| Compound | Space group | System | Theory | Result | experiment |
|---|---|---|---|---|---|
| NaCl-type lanthanum monotelluride | - | (111) plane strained biaxially by -1.5% | GGA-PBEsol | lowest zone-center optical phonon frequency (negative if imaginary) 156.6 1/cm; ab-plane electron-phonon resistivity at 300 K 22.21 uOhm cm; c-axis resistivity due to electron-phonon scattering at 300 K 21.63 uOhm cm; EPC constant λ 0.367; electron mean free path at 300 K 6.555 nm | unstrained LaTe (NaCl type, Fm-3m): resistivity = 50 μΩ cm |
| vacancy-ordered double perovskite rubidium hexachlorostannate(IV) | #225 | - | GGA-PBEsol | lowest zone-center optical phonon frequency (negative if imaginary) 18.75 1/cm | - |
| stishovite (silicon(IV) oxide) | - | under 12 GPa | GGA-PBE | lowest zone-center optical phonon frequency (negative if imaginary) 208.2 1/cm; one-third of the trace of the high-frequency dielectric tensor 3.413 | SiO2 (amorphous) at ambient pressure: electronic permittivity = 2.15 (high-frequency dielectric constant) |
| ZnOsO4 | #13 | - | MACE-MPA-0 (machine-learned potential) | lowest zone-center optical phonon frequency (negative if imaginary) 94.57 1/cm | - |
| PdRuGe | F-43m | - | PET-OMat-S (machine-learned potential) | lowest zone-center optical phonon frequency (negative if imaginary) 187.7 1/cm | - |
| wurtzite mercury(II) selenide | - | - | GGA-PBEsol | lowest zone-center optical phonon frequency (negative if imaginary) 20.23 1/cm | - |
| AlB4N4P | R3m | - | PET-OMat-S (machine-learned potential) | lowest zone-center optical phonon frequency (negative if imaginary) 153.5 1/cm | - |
| gray antimony (Sb) | - | under uniaxial strain of +2% in the [11-20] direction | PET-OMAD-S (machine-learned potential) | lowest zone-center optical phonon frequency (negative if imaginary) 81.00 1/cm | - |